Simulation summary

At the r²SCAN+rVV10 level, strontianite (SrCO3) (Pnma) shows a unit cell volume (20 atoms) of 253.6 Å³. According to r2SCAN, europium hafnate (P-4m2, tetragonal) has a unit cell volume of 150.4 Å³, a number of formula units Z of 1 and a volume per atom of 13.67 Å³. According to PBEsol, La2 O4 Pt1 (I4/mmm, tetragonal) has a unit cell volume of 204.6 Å³ and a number of atoms in the cell of 14. According to PET-OMAD-S (machine-learned potential), Al2 Pd1 Se4 (I-42m, tetragonal) has a unit cell volume of 318.6 Å³ and a number of formula units Z of 2.